{"formula": "K3Tl3H4F2", "sg": "C2", "xc": "r2SCAN+D3(BJ)-ATM+SOC", "unit cell volume [Å³]": 500.5, "number of formula units Z": 2}
{"formula": "YbBe2P2", "sg": "P-3m1", "xc": "r2SCAN+rVV10", "unit cell volume [Å³]": 76.65, "number of atoms in the cell": 5, "volume per atom [Å³]": 15.33}
{"formula": "rock-salt NbC", "sg": "Fm-3m", "xc": "LAK", "unit cell volume [Å³]": 91.87, "number of formula units Z": 4}
{"formula": "Mg3Y6CuNi2", "sg": "Cmmm", "xc": "GGA-PBEsol", "unit cell volume [Å³]": 552.6, "number of formula units Z": 2}
{"formula": "K3NbO4", "sg": "I-42m", "xc": "r²SCAN", "unit cell volume (16 atoms) [Å³]": 346.4}
{"formula": "BiCl3 (bismuth trichloride)", "sg": "Pnma", "xc": "r2SCAN+rVV10", "unit cell volume (Z = 4) [Å³]": 415.5, "volume per atom [Å³]": 25.97}
{"formula": "Mo6Ni7", "sg": "R-3m", "xc": "GGA-PBEsol", "unit cell volume (hexagonal axes, 39 atoms) [Å³]": 485.7}
{"formula": "CaMgSi3", "sg": "Pmn21", "xc": "DFT-LDA", "unit cell volume (Z = 2) [Å³]": 218.5}
{"formula": "Mg2TiHfO6", "sg": "R3", "xc": "GGA-PBEsol", "unit cell volume (hexagonal axes, 30 atoms) [Å³]": 322.7}
{"formula": "chalcopyrite-type ZGP", "xc": "SCAN", "unit cell volume [Å³]": 317.7, "number of formula units Z": 4}
{"formula": "MnFeAlB2", "sg": "C2/m", "xc": "GGA-PBEsol", "unit cell volume (20 atoms) [Å³]": 180.5}
{"formula": "HfI2Br", "sg": "C2/m", "xc": "r²SCAN", "unit cell volume [Å³]": 587.7, "number of formula units Z": 4}